We ran PBEsol on Ba$_2$Sb$_2$O$_7$ (Cmcm, No. 63) and found that its volume of the conventional unit cell (Z = 4) is 660.8 Å³ and its volume per atom is 15.02 Å³.
We ran r2SCAN on Sr8RuRhO12 (R-3) and found that its volume of the conventional unit cell (hexagonal axes, 66 atoms) is 981.0 Å³.
We ran Stillinger-Weber (force field) on wurtzite mercury telluride and found that its volume of the conventional unit cell is 134.8 Å³, its number of atoms in the cell is 4 and its volume per atom is 33.70 Å³.
We ran r2SCAN on CsMnVF6 (P-31c) and found that its volume of the conventional unit cell (Z = 2) is 336.3 Å³ and its volume per atom is 18.68 Å³.
When H$_2$InBr$_5$ (P1, No. 1) is calculated with rVV10, the volume of the conventional unit cell (Z = 1) is 221.0 Å³.
When Ru$_2$LaSiP (Fmm2, No. 42) is calculated with SOGGA, the volume of the conventional unit cell (Z = 4) is 333.3 Å³ and the volume per atom is 16.67 Å³.
When CdBe7S5Se3 (P3m1) is calculated with PBEsol, the volume of the conventional unit cell (16 atoms) is 261.7 Å³.
When C$_4$H$_4$Cl$_2$ (P$\bar{1}$, No. 2) is calculated with PET-OMAD-S+D3(BJ) (machine-learned potential), the volume of the conventional unit cell is 252.4 Å³, the number of formula units Z is 2 and the volume per atom is 12.62 Å³.
We ran LDA on Ga$_2$InP$_3$ (P3m1, No. 156) and found that its volume of the conventional unit cell is 128.4 Å³ and its number of formula units Z is 1.
When SnSi2O6 (C222) is calculated with SevenNet-l3i5 (machine-learned potential), the volume of the conventional unit cell is 297.9 Å³ and the number of atoms in the cell is 18.
We ran r2SCAN on LaAl5 (P6/mmm) and found that its volume of the conventional unit cell is 119.9 Å³ and its number of atoms in the cell is 6.
We ran LDA on ZnPtNbLi (F$\bar{4}$3m, No. 216) and found that its volume of the conventional unit cell is 222.2 Å³ and its number of atoms in the cell is 16.
We ran r²SCAN+rVV10 on LuSbO$_3$ (R3m, No. 160) and found that its volume of the conventional unit cell (hexagonal axes, 15 atoms) is 247.0 Å³.
We ran r²SCAN+D3(BJ) on BaSnF4 (P4/nmm) and found that its volume of the conventional unit cell is 201.7 Å³ and its number of formula units Z is 2.
We ran r²SCAN+rVV10 on Al2Te5 (Cmc21) and found that its volume of the conventional unit cell (28 atoms) is 923.7 Å³.
When MgNa$_2$Si$_2$O$_6$ (R$\bar{3}$, No. 148) is calculated with PBE, the volume of the conventional unit cell (hexagonal axes) is 409.4 Å³ and the number of formula units Z is 3.
We ran r²SCAN+rVV10 on Bi$_2$Sc$_2$Ca$_2$As (I4/mmm, No. 139) and found that its volume of the conventional unit cell (Z = 2) is 407.7 Å³.
When TaRuRh2 (P4/mmm) is calculated with PBEsol, the volume of the conventional unit cell (4 atoms) is 56.96 Å³.
We ran HISS on Gd$_3$MgO (R$\bar{3}$m, No. 166) and found that its volume of the conventional unit cell (hexagonal axes, 15 atoms) is 353.2 Å³.
We ran r²SCAN+rVV10 on K$_3$N$_3$S (Pnma, No. 62) and found that its volume of the conventional unit cell (Z = 4) is 766.4 Å³.
When FePd3 (I4/mmm) is calculated with r2SCAN, the volume of the conventional unit cell is 115.1 Å³ and the number of formula units Z is 2.
When TlNb4O5F (P4/mmm) is calculated with PBEsol, the volume of the conventional unit cell (11 atoms) is 145.2 Å³ and the volume per atom is 13.20 Å³.
We ran r²SCAN-L on AlAgPtCu (F$\bar{4}$3m, No. 216) and found that its volume of the conventional unit cell (16 atoms) is 238.5 Å³ and its volume per atom is 14.91 Å³.
We ran PBEsol on Cd3Zn5O8 (P3m1) and found that its volume of the conventional unit cell is 212.1 Å³ and its number of formula units Z is 1.
When CaPd2O2(SeO4) (P-1) is calculated with r2SCAN, the volume of the conventional unit cell (80 atoms) is 1137 Å³.
We ran PBEsol on Sc$_2$Se$_2$Te (Immm, No. 71) and found that its volume of the conventional unit cell is 258.1 Å³ and its number of atoms in the cell is 10.
We ran HSEsol on V$_3$LaO$_9$ (C222$_1$, No. 20) and found that its volume of the conventional unit cell is 827.3 Å³ and its number of atoms in the cell is 52.
We ran r2SCAN on AuGeNbO$_5$ (P3, No. 143) and found that its volume of the conventional unit cell (24 atoms) is 287.0 Å³.
We ran r2SCAN on CsClO4 (P21/m) and found that its volume of the conventional unit cell is 232.7 Å³ and its number of formula units Z is 2.
We ran LDA on ordered Si$_{0.5}$Ge$_{0.5}$C (P$\bar{6}$m2, No. 187) and found that its volume of the conventional unit cell is 57.04 Å³ and its number of atoms in the cell is 4.
We ran r2SCAN on Al$_2$GaIn$_3$As$_2$Sb$_4$ (P1, No. 1) and found that its volume of the conventional unit cell is 357.7 Å³, its number of atoms in the cell is 12 and its volume per atom is 29.81 Å³.
When RuMg$_3$I$_8$ (P6$_3$mc, No. 186) is calculated with HSE06+D3, the volume of the conventional unit cell (Z = 2) is 737.3 Å³.